First-principles data

Formula  Space group  System  Functional  Refractive index at 589 nm with excitons
SrPbHf2O6  Imm2, #44  -  HSE06+BSE  2.417
ilmenite-type CaSnO3  -  (0001) plane strained biaxially by -3%  HSE06+BSE  1.985